Simulation summary

At the r²SCAN level, Hf$_6$Al$_2$N [No. 225] shows a states at the Fermi level of 0.90 per eV per atom.
According to r²SCAN, La2Pt3Ge [Fmmm] has a states at the Fermi level of 0.36 per eV per atom.
According to r²SCAN, La2CuZn4Ge3 [P-4m2] has a states at the Fermi level of 0.17 per eV per atom.
According to r²SCAN, Mn$_3$Ni$_{12}$Ag [No. 123] has a states at the Fermi level of 0.60 per eV per atom.